Computed values

At the PBEsol level, Ta2Fe3Ni4 (C2/m) shows a volume of the conventional unit cell (Z = 2) of 215.3 Å³.

According to r²SCAN, Heusler LiAg₂In has a conventional cell volume (Z = 4) of 283.8 Å³.

According to PBEsol, In2Al2N3As (Pm) has a unit-cell volume of 122.5 Å³ and a number of atoms in the cell of 8.

At the PBE level, ErFe₄C₄ (P4₂/nmc, no. 137) shows a unit cell volume (Z = 2) of 161.8 Å³.